Calculated properties

formula  symmetry  functional  result
Ir<sub>2</sub>RhSc<sub>3</sub>  P-3m1  r2SCAN  Sc 3d PDOS at E<sub>F</sub> (states/eV/Sc atom) 0.12; Rh 4d PDOS at E<sub>F</sub> (states/eV/Rh atom) 0.43; Ir 5d PDOS at E<sub>F</sub> (states/eV/Ir atom) 0.23
Mn<sub>2</sub>BiSrO<sub>6</sub>  Cm  r²SCAN+U  Sr 4d PDOS at E<sub>F</sub> (states/eV/Sr atom) 0.003; Bi 6s PDOS at E<sub>F</sub> (states/eV/Bi atom) 0.004; Bi 6p PDOS at E<sub>F</sub> (states/eV/Bi atom) 0.004; Mn 3d PDOS at E<sub>F</sub> (states/eV/Mn atom) 0.29; O 2p PDOS at E<sub>F</sub> (states/eV/O atom) 0.069